Simulation summary

According to r2SCAN+U, SrV2O5 (space group Pmmn, no. 59) has a constant-volume heat capacity (Cv, 50 K) of 20.8 J/(mol K), a constant-volume heat capacity (Cv, 100 K) of 60.0 J/(mol K), a constant-volume heat capacity (Cv, 200 K) of 117.6 J/(mol K), a constant-volume heat capacity (Cv, 298 K) of 148.0 J/(mol K), a constant-volume heat capacity (Cv, 600 K) of 182.4 J/(mol K) and a constant-volume heat capacity (Cv, 1000 K) of 192.8 J/(mol K).
According to r2SCAN meta-GGA, Hf7TiO16 (space group P1) has a constant-volume heat capacity (Cv, 50 K) of 65 J/(mol K), a constant-volume heat capacity (Cv, 100 K) of 178 J/(mol K), a constant-volume heat capacity (Cv, 200 K) of 350 J/(mol K), a constant-volume heat capacity (Cv, 298 K) of 451 J/(mol K), a constant-volume heat capacity (Cv, 600 K) of 552 J/(mol K) and a constant-volume heat capacity (Cv, 1000 K) of 581 J/(mol K).
According to r2SCAN meta-GGA, SrFe2OS2 (space group Pmmn) has a constant-volume heat capacity (Cv, 50 K) of 33.0 J/(mol K), a constant-volume heat capacity (Cv, 100 K) of 76.2 J/(mol K), a constant-volume heat capacity (Cv, 200 K) of 117.6 J/(mol K), a constant-volume heat capacity (Cv, 298 K) of 132.6 J/(mol K), a constant-volume heat capacity (Cv, 600 K) of 144.6 J/(mol K) and a constant-volume heat capacity (Cv, 1000 K) of 147.6 J/(mol K).
According to r2SCAN meta-GGA, Cu9SbAs2S12 (space group I-42m, no. 121) has a constant-volume heat capacity (Cv, 50 K) of 168 J/(mol K), a constant-volume heat capacity (Cv, 100 K) of 336 J/(mol K), a constant-volume heat capacity (Cv, 200 K) of 499 J/(mol K), a constant-volume heat capacity (Cv, 298 K) of 550 J/(mol K), a constant-volume heat capacity (Cv, 600 K) of 586 J/(mol K) and a constant-volume heat capacity (Cv, 1000 K) of 593 J/(mol K).
At the r2SCAN+rVV10 level, BiInSe2 (space group R3m, no. 160) shows a constant-volume heat capacity (Cv, 50 K) of 60.8 J/(mol K), a constant-volume heat capacity (Cv, 100 K) of 86.4 J/(mol K), a constant-volume heat capacity (Cv, 200 K) of 96.0 J/(mol K), a constant-volume heat capacity (Cv, 298 K) of 98.0 J/(mol K), a constant-volume heat capacity (Cv, 600 K) of 99.2 J/(mol K) and a constant-volume heat capacity (Cv, 1000 K) of 99.6 J/(mol K).
According to r2SCAN meta-GGA, BaMo2O5(SeO3)2 (space group Cmc2_1, no. 36) has a constant-volume heat capacity (Cv, 50 K) of 74 J/(mol K), a constant-volume heat capacity (Cv, 100 K) of 150 J/(mol K), a constant-volume heat capacity (Cv, 200 K) of 245 J/(mol K), a constant-volume heat capacity (Cv, 298 K) of 299 J/(mol K), a constant-volume heat capacity (Cv, 600 K) of 365 J/(mol K) and a constant-volume heat capacity (Cv, 1000 K) of 386 J/(mol K).
At the r2SCAN meta-GGA level, V2O3(SeO4)2 (space group C2/c, no. 15) shows a constant-volume heat capacity (Cv, 50 K) of 42 J/(mol K), a constant-volume heat capacity (Cv, 100 K) of 111 J/(mol K), a constant-volume heat capacity (Cv, 200 K) of 208 J/(mol K), a constant-volume heat capacity (Cv, 298 K) of 264 J/(mol K), a constant-volume heat capacity (Cv, 600 K) of 334 J/(mol K) and a constant-volume heat capacity (Cv, 1000 K) of 358 J/(mol K).
At the r2SCAN meta-GGA level, Dy(HCO2)3 (space group R3m, no. 160) shows a constant-volume heat capacity (Cv, 50 K) of 29 J/(mol K), a constant-volume heat capacity (Cv, 100 K) of 86 J/(mol K), a constant-volume heat capacity (Cv, 200 K) of 144 J/(mol K), a constant-volume heat capacity (Cv, 298 K) of 173 J/(mol K), a constant-volume heat capacity (Cv, 600 K) of 233 J/(mol K) and a constant-volume heat capacity (Cv, 1000 K) of 273 J/(mol K).
At the r2SCAN meta-GGA level, SrCuScS3 (space group Cmcm, no. 63) shows a constant-volume heat capacity (Cv, 50 K) of 35.4 J/(mol K), a constant-volume heat capacity (Cv, 100 K) of 84.0 J/(mol K), a constant-volume heat capacity (Cv, 200 K) of 125.4 J/(mol K), a constant-volume heat capacity (Cv, 298 K) of 138.0 J/(mol K), a constant-volume heat capacity (Cv, 600 K) of 146.4 J/(mol K) and a constant-volume heat capacity (Cv, 1000 K) of 148.8 J/(mol K).
At the r2SCAN meta-GGA level, Cd2GeSiP4 (space group I-4, no. 82) shows a constant-volume heat capacity (Cv, 50 K) of 47.2 J/(mol K), a constant-volume heat capacity (Cv, 100 K) of 92.8 J/(mol K), a constant-volume heat capacity (Cv, 200 K) of 150.4 J/(mol K), a constant-volume heat capacity (Cv, 298 K) of 173.6 J/(mol K), a constant-volume heat capacity (Cv, 600 K) of 192.8 J/(mol K) and a constant-volume heat capacity (Cv, 1000 K) of 196.8 J/(mol K).
At the r2SCAN meta-GGA level, CdIn2GeN4 (space group I-42m, no. 121) shows a constant-volume heat capacity (Cv, 50 K) of 33.6 J/(mol K), a constant-volume heat capacity (Cv, 100 K) of 71.2 J/(mol K), a constant-volume heat capacity (Cv, 200 K) of 120.8 J/(mol K), a constant-volume heat capacity (Cv, 298 K) of 151.2 J/(mol K), a constant-volume heat capacity (Cv, 600 K) of 184.0 J/(mol K) and a constant-volume heat capacity (Cv, 1000 K) of 193.6 J/(mol K).
According to r2SCAN meta-GGA, AuGeS (space group Pmn21) has a constant-volume heat capacity (Cv, 50 K) of 25.2 J/(mol K), a constant-volume heat capacity (Cv, 100 K) of 49.2 J/(mol K), a constant-volume heat capacity (Cv, 200 K) of 66.0 J/(mol K), a constant-volume heat capacity (Cv, 298 K) of 70.5 J/(mol K), a constant-volume heat capacity (Cv, 600 K) of 73.8 J/(mol K) and a constant-volume heat capacity (Cv, 1000 K) of 74.4 J/(mol K).
At the r2SCAN meta-GGA level, Cd2SnGeP4 (space group I-4, no. 82) shows a constant-volume heat capacity (Cv, 50 K) of 56.8 J/(mol K), a constant-volume heat capacity (Cv, 100 K) of 104.8 J/(mol K), a constant-volume heat capacity (Cv, 200 K) of 160.0 J/(mol K), a constant-volume heat capacity (Cv, 298 K) of 179.2 J/(mol K), a constant-volume heat capacity (Cv, 600 K) of 194.4 J/(mol K) and a constant-volume heat capacity (Cv, 1000 K) of 197.6 J/(mol K).
According to r2SCAN meta-GGA, Zn2Si2AsP3 (space group C2, no. 5) has a constant-volume heat capacity (Cv, 50 K) of 33.6 J/(mol K), a constant-volume heat capacity (Cv, 100 K) of 82.4 J/(mol K), a constant-volume heat capacity (Cv, 200 K) of 144.0 J/(mol K), a constant-volume heat capacity (Cv, 298 K) of 169.6 J/(mol K), a constant-volume heat capacity (Cv, 600 K) of 191.2 J/(mol K) and a constant-volume heat capacity (Cv, 1000 K) of 196.8 J/(mol K).
According to r2SCAN+rVV10, Ba2CaIn2As4 (space group C2/m, no. 12) has a constant-volume heat capacity (Cv, 50 K) of 101.7 J/(mol K), a constant-volume heat capacity (Cv, 100 K) of 171.9 J/(mol K), a constant-volume heat capacity (Cv, 200 K) of 208.8 J/(mol K), a constant-volume heat capacity (Cv, 298 K) of 216.9 J/(mol K), a constant-volume heat capacity (Cv, 600 K) of 222.3 J/(mol K) and a constant-volume heat capacity (Cv, 1000 K) of 224.1 J/(mol K).
According to r2SCAN meta-GGA, MnGeO (space group Imm2, no. 44) has a constant-volume heat capacity (Cv, 50 K) of 18.9 J/(mol K), a constant-volume heat capacity (Cv, 100 K) of 40.5 J/(mol K), a constant-volume heat capacity (Cv, 200 K) of 60.6 J/(mol K), a constant-volume heat capacity (Cv, 298 K) of 67.5 J/(mol K), a constant-volume heat capacity (Cv, 600 K) of 72.9 J/(mol K) and a constant-volume heat capacity (Cv, 1000 K) of 74.1 J/(mol K).
At the r2SCAN+rVV10 level, SnB2O3F2 (space group P31m, no. 157) shows a constant-volume heat capacity (Cv, 50 K) of 19.2 J/(mol K), a constant-volume heat capacity (Cv, 100 K) of 48.0 J/(mol K), a constant-volume heat capacity (Cv, 200 K) of 89.6 J/(mol K), a constant-volume heat capacity (Cv, 298 K) of 120.0 J/(mol K), a constant-volume heat capacity (Cv, 600 K) of 168.0 J/(mol K) and a constant-volume heat capacity (Cv, 1000 K) of 186.4 J/(mol K).
According to r2SCAN meta-GGA, BaPtV2O8 (space group P-3, no. 147) has a constant-volume heat capacity (Cv, 50 K) of 47 J/(mol K), a constant-volume heat capacity (Cv, 100 K) of 102 J/(mol K), a constant-volume heat capacity (Cv, 200 K) of 176 J/(mol K), a constant-volume heat capacity (Cv, 298 K) of 218 J/(mol K), a constant-volume heat capacity (Cv, 600 K) of 270 J/(mol K) and a constant-volume heat capacity (Cv, 1000 K) of 288 J/(mol K).
At the r2SCAN+rVV10 level, Tl2Sc2TeS6 (space group C2/m) shows a constant-volume heat capacity (Cv, 50 K) of 87 J/(mol K), a constant-volume heat capacity (Cv, 100 K) of 167 J/(mol K), a constant-volume heat capacity (Cv, 200 K) of 235 J/(mol K), a constant-volume heat capacity (Cv, 298 K) of 255 J/(mol K), a constant-volume heat capacity (Cv, 600 K) of 270 J/(mol K) and a constant-volume heat capacity (Cv, 1000 K) of 273 J/(mol K).
According to r2SCAN meta-GGA, NdCoSi3 (space group I4mm, no. 107) has a constant-volume heat capacity (Cv, 50 K) of 20.5 J/(mol K), a constant-volume heat capacity (Cv, 100 K) of 57.0 J/(mol K), a constant-volume heat capacity (Cv, 200 K) of 97.0 J/(mol K), a constant-volume heat capacity (Cv, 298 K) of 110.5 J/(mol K), a constant-volume heat capacity (Cv, 600 K) of 121.0 J/(mol K) and a constant-volume heat capacity (Cv, 1000 K) of 123.5 J/(mol K).
According to r2SCAN+rVV10, tetragonal CsAuBr3 perovskite (space group I4/mmm) has a constant-volume heat capacity (Cv, 50 K) of 80.5 J/(mol K), a constant-volume heat capacity (Cv, 100 K) of 106.5 J/(mol K), a constant-volume heat capacity (Cv, 200 K) of 119.0 J/(mol K), a constant-volume heat capacity (Cv, 298 K) of 122.0 J/(mol K), a constant-volume heat capacity (Cv, 600 K) of 124.0 J/(mol K) and a constant-volume heat capacity (Cv, 1000 K) of 124.5 J/(mol K).
According to r2SCAN meta-GGA, Tl2B12H12 (space group Fm-3) has a constant-volume heat capacity (Cv, 50 K) of 75 J/(mol K), a constant-volume heat capacity (Cv, 100 K) of 94 J/(mol K), a constant-volume heat capacity (Cv, 200 K) of 153 J/(mol K), a constant-volume heat capacity (Cv, 298 K) of 250 J/(mol K), a constant-volume heat capacity (Cv, 600 K) of 437 J/(mol K) and a constant-volume heat capacity (Cv, 1000 K) of 536 J/(mol K).
At the r2SCAN meta-GGA level, Sr2MnS3 (space group Pnma) shows a constant-volume heat capacity (Cv, 50 K) of 42.6 J/(mol K), a constant-volume heat capacity (Cv, 100 K) of 92.4 J/(mol K), a constant-volume heat capacity (Cv, 200 K) of 129.6 J/(mol K), a constant-volume heat capacity (Cv, 298 K) of 139.8 J/(mol K), a constant-volume heat capacity (Cv, 600 K) of 147.0 J/(mol K) and a constant-volume heat capacity (Cv, 1000 K) of 148.8 J/(mol K).
According to r2SCAN meta-GGA, Cu4ZnFeGe2S8 (space group Amm2, no. 38) has a constant-volume heat capacity (Cv, 50 K) of 98 J/(mol K), a constant-volume heat capacity (Cv, 100 K) of 206 J/(mol K), a constant-volume heat capacity (Cv, 200 K) of 320 J/(mol K), a constant-volume heat capacity (Cv, 298 K) of 360 J/(mol K), a constant-volume heat capacity (Cv, 600 K) of 389 J/(mol K) and a constant-volume heat capacity (Cv, 1000 K) of 395 J/(mol K).